Calculated properties

- CrV3S6 (space group P-1): DFT-r2SCAN max. atomic-sphere spin moment ms 2.65 μ_B
- FrKF4 (space group C2/c): DFT-r2SCAN energy above the convex hull 34 meV atom⁻¹, theoretical density 3.58 g/cc, formation energy with SOC -1.989 eV/atom
- Pb2CaMoO6 (space group C2/m): N12 lowest ω_opt(Γ) (< 0 if imaginary) -38.12 1/cm
- ordered CdS0.2Te0.8 (space group R3m): GW (G0W0@r2SCAN) computed band gap Eg 1.2 eV
- C32H20N4 (space group P-1): r2SCAN+rVV10 shifted to the HSE06 gap computed onset–gap separation (E_onset − E_gap) 0.17 eV, direct absorption edge (α = 10 μm⁻¹) 2.47 eV, direct absorption coefficient at 589 nm 0.00 per μm, theoretical maximum power conversion efficiency of a 0.5 μm thick solar cell from direct absorption 11.3 %
- P4ON6 (space group Pnnm), interstitial N: r2SCAN with HSE06 band edges transition level ε(+/0) measured from the VBM 1.56 eV, transition level ε(+/0) measured down from the CBM 4.46 eV, transition level ε(0/-) measured from the VBM 3.15 eV, transition level ε(0/-) measured down from the CBM 2.87 eV
- K4Bi2O5 (space group P-1): DFT-r2SCAN distance between the nearest bismuth and oxygen atoms 2.03 Å, distance between the nearest potassium and oxygen atoms 2.63 Å
- C10H9BrO2 (space group P-1): r2SCAN+rVV10 shifted to the HSE06 gap refractive index at 589 nm for light polarized at 27° to b 1.57, 589 nm refractive index along an indicatrix axis inclined at 28° to a 1.98, index of refraction at 589 nm for light polarized 41° from the c-axis 2.55
- SrZnB2O5 (space group C2): r2SCAN shifted to the HSE06 gap index of refraction at 589 nm for light polarized 29° from the c-axis 1.63, 589 nm refractive index along an indicatrix axis inclined at 21° to a 1.70, index of refraction along b at a wavelength of 589 nm 1.71
- CsBiSnBr6 (space group P312): r2SCAN+rVV10 principal component of the electric field gradient at the cesium site -0.48 ×10²¹ V/m², cesium electric field gradient (EFG) asymmetry parameter 0.00, absolute value of eQV_zz/h at the cesium nucleus 0.040 MHz, highest pure quadrupole resonance frequency of cesium 0.009 MHz, principal component of the electric field gradient at the bismuth site -1.59 ×10²¹ V/m², bismuth electric field gradient (EFG) asymmetry parameter 0.00
- TaZr2Mn (space group Immm), on the lattice of TaNb2Mn: DFT-HSE06 lowest ω_opt(Γ) (< 0 if imaginary) 100.9 1/cm
- Cu(NO3)2 (space group P-1): r2SCAN+rVV10 net magnetisation M of the isolated layer 1 μB per formula unit, monolayer thickness t (top to bottom atomic plane) 2.58 Å, repeat distance per layer in the bulk 4.94 Å, shortest interatomic distance between layers 2.82 Å
- Pd2Ga3 (space group P-3m1): DFT-r2SCAN formation energy per atom -0.5 eV/atom
- Ag2MgGeS4 (space group I-4): r2SCAN shifted to the HSE06 gap computed onset–gap separation (E_onset − E_gap) 0.11 eV, direct absorption edge (α = 10 μm⁻¹) 3.29 eV, direct absorption coefficient at 589 nm 0.00 per μm, theoretical maximum power conversion efficiency of a 0.5 μm thick solar cell from direct absorption 11.5 %
- La2YScBi4 (space group P2/m): r2SCAN+rVV10 average imaginary part of the interband relative permittivity (800–2500 nm) 11
- Mg4Rh3Ag (space group R-3m): DFT-r2SCAN optical reflectivity R at 450 nm 54 %, optical reflectivity R at 550 nm 59 %, optical reflectivity R at 633 nm 62 %, optical reflectivity R at 650 nm 63 %